We ran DFT-r2SCAN on the CdZn₄Se₅ (001) surface (I4̄m2) (outermost layer a half layer of Zn, subsurface Se, Zn, Se, Zn, Se and Zn and, on the other side, outermost layer a half layer of Zn, subsurface Se and Cd) and found that its average surface energy is 0.55 J/m² and its directionally averaged mean tensile surface stress f is -0.2 N/m.